When Ta4AuIn3 (P4/mmm) is calculated with HSE, the density of states within about 0.2 eV of the Fermi level is 0.421 states/eV per atom.

We ran r2SCAN+rVV10 on non-crystalline Ga-doped ZnO (21 cation % Ga) (remark: a learned potential made the glass; this method failed its lab check; its conductivities tend to be low) and found that its Allen-Feldman thermal conductivity (100 K) is 0.468 W/(m K), its Allen-Feldman thermal conductivity (150 K) is 0.585 W/(m K), its Allen-Feldman thermal conductivity (200 K) is 0.659 W/(m K), its Allen-Feldman thermal conductivity (250 K) is 0.709 W/(m K), its Allen-Feldman thermal conductivity (400 K) is 0.784 W/(m K) and its Allen-Feldman thermal conductivity (500 K) is 0.806 W/(m K).

When Mg₂GaSbO₆ (R3, No. 146) is calculated with r2SCAN+rVV10, the volume is 10 Å³/atom.

When the hafnium platinum antimonide Hf₂Pt₉Sb (P4/mmm, No. 123) is calculated with r²SCAN, the electrons per atom (filled shells, Hf 5d) is 2.9, the band centre from the Fermi level (filled shells, Hf 5d) is -4.41 eV, the electrons per atom (filled shells, Pt 5d) is 9.0, the band centre from the Fermi level (filled shells, Pt 5d) is -3.97 eV, the electrons per atom (filled shells, Sb 5s) is 1.7 and the band centre from the Fermi level (filled shells, Sb 5s) is -10.67 eV.

When Cr incorporated on the Si sublattice (CrSi) in barium fluosilicate (R3̄m, No. 166) is calculated with r2SCAN with HSE06 band edges, the transition level above valence band (-1/-2) is 8.87 eV and the transition level below conduction band (-1/-2) is 1.29 eV.

We ran r²SCAN on ScMgZr2 (Pmm2) and found that its mean Bader charge (Sc) is 1.00 e, its mean Bader charge (Mg) is 0.87 e and its mean Bader charge (Zr) is -0.93 e.

We ran GGA-PBEsol on Hf incorporated on the Ta sublattice (HfTa) in thallium tantalum fluoride TlTaF₆ (Fm3̄m, No. 225) (1 of 4 replaced) (remark: doubtful) and found that its net spin moment of the cell is 1 μB and its largest spin moment on one atom is 0.118 μB.

When germylpotassium (R3m, No. 160) is calculated with DD-r2SCANH, the theoretical band gap is 3.1 eV.

When the magnesium zinc germanide MgZnGe (Pnma, No. 62) is calculated with r²SCAN, the interband ε2 (3 eV) is 40 and the interband ε2 (5 eV) is 5.8.

When C₁₂H₁₃NO₆ (P1̄, No. 2) is calculated with r2SCAN+rVV10, the mean Bader charge (C) is 0.47 e, the mean Bader charge (H) is 0.24 e, the mean Bader charge (O) is -1.23 e and the mean Bader charge (N) is -1.36 e.

We ran r2SCAN and r2SCAN+rVV10 on TiP2S6 (R3) and found that its highest polar longitudinal frequency is 599 cm-1.

When Cd4Pd2GaAl (P-6m2) (on the lattice of Mg4Pd2GaAl) is calculated with HSE, the density of states within about 0.2 eV of the Fermi level is 0.192 states/eV per atom.

We ran r²SCAN on intermetallic BaPdZn₃ (Cmcm, No. 63) and found that its field gradient Vzz (Ba) is -11.6 ×10²¹ V/m², its field gradient's asymmetry (Ba) is 0.18, its quadrupole coupling size (Ba) is 66.1 MHz, its highest NQR line (Ba) is 33.2 MHz, its field gradient Vzz (Pd) is -8.99 ×10²¹ V/m² and its field gradient's asymmetry (Pd) is 0.33.

When TiPN₃ (Amm2, No. 38) is calculated with r²SCAN, the rms displacement along one axis at 0 K (Ti) is 0.038 Å, the rms displacement along one axis at 0 K (P) is 0.038 Å and the rms displacement along one axis at 0 K (N) is 0.055 Å.

We ran r2SCAN+rVV10 on C10H13NO6 (P1) and found that its electron mass (at 4° from a) is 3.8 m_e and its electron mass (at 5° from the normal to the ac plane) is 28 m_e.

When TaN(101̄1) [P6̄2m]/tetragonal Si₃Ge(112) [diamond structure (110)] is calculated with r2SCAN+rVV10 with HSE06 band edges (remark: this method failed a lab check: a barrier's change between two metals on one substrate), the electron barrier is 0.28 eV and the hole barrier is 0.55 eV.

When C₆H₁₀CuLi₂O₁₁ (P1̄, No. 2) is calculated with HSE, the sizes of the largest moments within atomic spheres (Cu) is 0.77 μB.

When the barium strontium mercury oxide Ba₂SrHgO₄ (P2/m, No. 10) is calculated with LDA+U, the electron effective mass is 0.34 m_e.

We ran GGA-PBEsol on Cu2Ag (Fd-3m) (remark: doubtful: two programs disagree under PBEsol) and found that its electron-phonon coupling constant λ is 0.172.

When TmPS (Pnma, No. 62) (at T = 300 K) is calculated with r²SCAN, the lattice thermal conductivity (a) is 7.8 W/(m K), the lattice thermal conductivity (b) is 8.2 W/(m K) and the lattice thermal conductivity (c) is 3.0 W/(m K).

When the aluminum vanadium oxide Al₂VO₅ (Cmcm, No. 63) is calculated with HSE, the theoretical least direct gap is 2.27 eV.

We ran r2SCAN+rVV10 with HSE06 band edges on Te incorporated on the Sb sublattice (TeSb) in Ba₂InSbSe₅ (Cmc2₁, No. 36) (in the growth environment that most promotes this defect) (remark: further charges may be stable; By its imaginary polar vibration the perfect crystal would distort at 0 K, and these numbers are for the undistorted form) and found that its formation energy with Fermi level in mid gap is 0.40 eV.

We ran SevenNet-0 (machine-learned potential) on Zn₄SeTe₃ (R3̄m, No. 166) and found that its formation energy is -0.3 eV/atom.

We ran GGA-PBEsol on the scandium platinum boride ScPt₃B (Cmm2, No. 35) and found that its formation energy is -0.8 eV/atom.

When electrons in the conduction band of RbLi(BH₄)₂ (Cmc2₁, No. 36) is calculated with r2SCAN + spin-orbit coupling, the Seebeck coefficient at 600 K (doping 1e+18 per cm³) is -533 μV/K, the Seebeck coefficient at 600 K (doping 1e+19 per cm³) is -336 μV/K and the Seebeck coefficient at 600 K (doping 1e+20 per cm³) is -153 μV/K.

When CaAm2(BO3)2 (C2/m) is calculated with r²SCAN, the site moments (Am) is 6.32 μB.

When C on O's site in 2H-CuAlO2 (P63/mmc) is calculated with r2SCAN with HSE06 band edges, the zero phonon line (hole capture at charge -1) is 1.88 eV, the relaxation energy (hole capture at charge -1) is 0.54 eV, the mean phonon energy (hole capture at charge -1) is 69 meV, the lower bound on the Huang Rhys factor (hole capture at charge -1) is 7.8, the classical barrier to nonradiative capture (hole capture at charge -1) is 0.83 eV and the emission peak if radiative (hole capture at charge -1) is 1.34 eV.

When the In₂GeS (110) surface (I4̄2d, No. 122) is calculated with r²SCAN, the surface energy is 0.5 J/m2.

We ran HSE on the platinum scandium oxide PtSc₆O₁₂ (R3̄, No. 148) and found that its sizes of the largest moments within atomic spheres (Pt) is 0.66 μB and its sizes of the largest moments within atomic spheres (O) is 0.16 μB.

When rhombohedral TlBiS₂(101̄4) on cubic RbAu(110) is calculated with r2SCAN+rVV10 with HSE06 band edges, the valence offset (film less substrate) is -0.553 eV and the conduction offset (film less substrate) is -0.337 eV.

When Cs2Co3(N3)8 (P21/c) is calculated with r²SCAN, the Neel temperature is 65 K, the mean field temperature is 153 K, the Curie Weiss temperature is 56 K, the magnon bandwidth is 41 meV and the fastest magnon speed is 5.7 km/s.

We ran r²SCAN on the thallium copper selenide TlCu₂Se₂ (I4/mmm, No. 139) and found that its magnetic moment is 0.0 μB/atom.